DFT results

L12 Ag3In, +3.6% [110]/[001] shear strain / LDA / electronic DOS in a window of about ±0.2 eV centered on the Fermi energy: 0.308 states/eV per atom / mean Fermi velocity ⟨vF⟩: 11.87 10⁵ m/s / tangential stress: 1.189 GPa
Ir2 Pd1 Y4 in R-3m, #166 / PBEsol / electronic DOS in a window of about ±0.2 eV centered on the Fermi energy: 0.497 states/eV per atom
Sn5Si3 in P-4m2 / r2SCAN / electronic DOS in a window of about ±0.2 eV centered on the Fermi energy: 0.079 states/eV per atom
Au1 Ni2 Si1 in P4/mmm, #123 / HISS / electronic DOS in a window of about ±0.2 eV centered on the Fermi energy: 0.299 states/eV per atom / mean Fermi velocity ⟨vF⟩: 6.920 10⁵ m/s
Al1 Si1 Ti6 in P-6m2, #187 / r2SCAN+SOC / electronic DOS in a window of about ±0.2 eV centered on the Fermi energy: 0.662 states/eV per atom
Ba1 La2 Se3 in P-3m1, #164, +1.2% [11-20]/[0001] shear strain / revTPSS / electronic DOS in a window of about ±0.2 eV centered on the Fermi energy: 0.458 states/eV per atom
1T-niobium ditelluride, +1.5% uniaxial strain parallel to [11-20] / rVV10 / electronic DOS in a window of about ±0.2 eV centered on the Fermi energy: 0.728 states/eV per atom / mean Fermi velocity ⟨vF⟩: 4.009 10⁵ m/s / E(ε) − E(0): 1.510 meV atom⁻¹ / uniaxial stress (tension positive): 1.166 GPa
C2 Nb1 V2 in R-3m, #166 / r2SCAN+SOC / electronic DOS in a window of about ±0.2 eV centered on the Fermi energy: 0.498 states/eV per atom
Mo4 Nb2 W1 in R3m, #160 / optB86b-vdW / electronic DOS in a window of about ±0.2 eV centered on the Fermi energy: 0.486 states/eV per atom
Al2 Sc3 Zn1 in P4/mmm, #123 / HSEsol / electronic DOS in a window of about ±0.2 eV centered on the Fermi energy: 0.392 states/eV per atom
Ca4 Cu1 O5 in I4/m, #87 / PBEsol / electronic DOS in a window of about ±0.2 eV centered on the Fermi energy: 0.333 states/eV per atom / spin polarization around the Fermi energy: -95.58 % / largest on-site spin moment: 0.565 Bohr magnetons
P1 Pt5 Ti1 in P4/mmm, #123, +3% biaxial strain in (001), no Poisson relaxation / LDA / electronic DOS in a window of about ±0.2 eV centered on the Fermi energy: 0.681 states/eV per atom
C1 Pb2 Sn1 in Ama2, #40 / HSE06 / electronic DOS in a window of about ±0.2 eV centered on the Fermi energy: 0.270 states/eV per atom
τ-manganese aluminum, -1.6% equibiaxial strain in (110) / r2SCAN+SOC / electronic DOS in a window of about ±0.2 eV centered on the Fermi energy: 0.500 states/eV per atom / largest on-site spin moment: 2.782 Bohr magnetons / largest orbital moment magnitude on any atom: 0.014 Bohr magnetons [experiment: unstrained MnAl (τ, P4/mmm): ordered moment 1.94 μB (for Mn)]
Al1 Cu2 Nb1 in P6_3/mmc, #194 / r2SCAN / electronic DOS in a window of about ±0.2 eV centered on the Fermi energy: 0.294 states/eV per atom
Ag2Al3 in I4/mmm / LDA (remark: doubtful) / electronic DOS in a window of about ±0.2 eV centered on the Fermi energy: 0.324 states/eV per atom
ScZr3Sn2 in P-4m2 / MS0 / electronic DOS in a window of about ±0.2 eV centered on the Fermi energy: 0.850 states/eV per atom
ε1-copper germanide in Pmmn, #59, -0.75% equibiaxial strain in (001) / r2SCAN+SOC / electronic DOS in a window of about ±0.2 eV centered on the Fermi energy: 0.269 states/eV per atom / E(ε) − E(0): 0.849 meV atom⁻¹ / half-trace of the in-plane stress tensor (compression negative): -1.338 GPa
Ta4 V5 in I4/mmm, #139 / PBEsol / electronic DOS in a window of about ±0.2 eV centered on the Fermi energy: 1.503 states/eV per atom / Hill-averaged shear modulus GH: 47.52 GPa / Hill-averaged Young's modulus: 132.1 GPa / elastic stiffness coefficient c11: 282.1 GPa / elastic stiffness coefficient c12: 161.2 GPa / elastic stiffness coefficient c13: 154.7 GPa
Cu1 Ga4 Y5(110) surface in P4/mmm, #123, 9.8 Å thick film / HISS / electronic DOS in a window of about ±0.2 eV centered on the Fermi energy: 0.458 states/eV per atom
Mg1 Pd2 Zr1 in Fm-3m, #225 / BEEF-vdW / electronic DOS in a window of about ±0.2 eV centered on the Fermi energy: 0.699 states/eV per atom / mean Fermi velocity ⟨vF⟩: 4.804 10⁵ m/s
C2 Mo1 Ti1 in R3m, #160 / LDA / electronic DOS in a window of about ±0.2 eV centered on the Fermi energy: 0.059 states/eV per atom
Ba1 O6 Pb1 Ta2 in P4/mmm, #123, +2% biaxial strain in (001), no Poisson relaxation / r2SCAN / electronic DOS in a window of about ±0.2 eV centered on the Fermi energy: 0.358 states/eV per atom / E(ε) − E(0): 14.77 meV atom⁻¹ / half-trace of the in-plane stress tensor (compression negative): 8.604 GPa
Cu2 Ti1, (10-10) slab, about 7 Å thick, with cobalt in place of the outermost copper / r2SCAN (remark: doubtful) / electronic DOS in a window of about ±0.2 eV centered on the Fermi energy: 0.930 states/eV per atom / spin polarization around the Fermi energy: -22.39 % / largest on-site spin moment: 1.829 Bohr magnetons
Ga4 La2 Mn1 Ni3 in P-4m2, #115 / r2SCAN / electronic DOS in a window of about ±0.2 eV centered on the Fermi energy: 0.725 states/eV per atom / spin polarization around the Fermi energy: 10.42 % / Hill-averaged shear modulus GH: 26.18 GPa / Hill-averaged Young's modulus: 71.93 GPa / elastic stiffness coefficient c11: 139.4 GPa / elastic stiffness coefficient c12: 55.95 GPa
Co1 Hf1 Si1(100) surface in I4/mmm, #139, 7.4 Å thick film / HSE06 / electronic DOS in a window of about ±0.2 eV centered on the Fermi energy: 0.309 states/eV per atom
tetragonal triuranium silicide / PBEsol / electronic DOS in a window of about ±0.2 eV centered on the Fermi energy: 2.096 states/eV per atom / total energy with respect to the Fmmm structure: 0.770 meV atom⁻¹
ScCo2Ga2 in I4/mmm / LDA (VWN) / electronic DOS in a window of about ±0.2 eV centered on the Fermi energy: 0.664 states/eV per atom
C2 N2 Ta1 Zr3(11-20) surface in R-3m, #166, 6.4 Å thick film / r2SCAN (remark: doubtful) / electronic DOS in a window of about ±0.2 eV centered on the Fermi energy: 0.427 states/eV per atom
S1 Se3 Sn1 W1 in Pm, #6 / MS-B86bl / electronic DOS in a window of about ±0.2 eV centered on the Fermi energy: 0.245 states/eV per atom
C1 Mg1 Ti2 in R3m, #160 / rev-vdW-DF2 / electronic DOS in a window of about ±0.2 eV centered on the Fermi energy: 0.727 states/eV per atom / mean Fermi velocity ⟨vF⟩: 2.648 10⁵ m/s
Al1 Ca1 Ga2 Zn1 in I-4m2, #119, -1.5% equibiaxial strain in (001) / PBEsol / electronic DOS in a window of about ±0.2 eV centered on the Fermi energy: 0.198 states/eV per atom / E(ε) − E(0): 3.734 meV atom⁻¹ / half-trace of the in-plane stress tensor (compression negative): -2.171 GPa